First-principles data

Compound & Symmetry & System & Functional & Remark & Result \\
\hline
Y2ZnGa5 & I4mm & - & r²SCAN & - & resistivity times mean free path along worst axis 18.0 ×10⁻¹⁶ Ω m² \\
Ag₂CaS₄ & I4₁/a, No. 88 & - & GGA-PBEsol & - & shear modulus (Hill average) 15.80 GPa; Young's modulus (Hill average) 43.34 GPa; elastic constant C11 67.55 GPa; elastic constant C12 33.74 GPa; elastic constant C13 56.31 GPa; elastic constant C33 133.8 GPa \\
amorphous arsenic-selenium (34 at.% As and 66 at.% Se) & - & - & r²SCAN & a learned potential made the glass & static dielectric constant 9.85 \\
Ba₃O₉TiWZn (0001) surface & P6₃mc, No. 186 & outermost layer a half-occupied layer of Zn, subsurface BaO₃ and, on the other side, outermost layer a half-occupied layer of Zn, subsurface 3 O & r²SCAN & - & mean surface energy 1.07 J/m²; mean tensile surface stress averaged over directions -1.0 N/m \\
TlCuHfTe3 & Pnma & - & HSE & - & calculated least direct gap 0.69 eV \\
Hf5Ni3 & P4/mmm & - & vdW-DF3-opt2 & - & density of states within about 0.2 eV of the Fermi level 0.913 states/eV per atom \\
Ca₅S₆Sr & C2/m, No. 12 & temp. 600 K & r²SCAN & - & frequency below which heat is carried (50%) 73 cm-1; frequency below which heat is carried (90%) 180 cm-1 \\
Rb5Pu3O12 & P-62m & - & r2SCAN+U & - & mean Bader charge (Rb) 0.87 e; mean Bader charge (Pu) 2.67 e; mean Bader charge (O) -1.03 e \\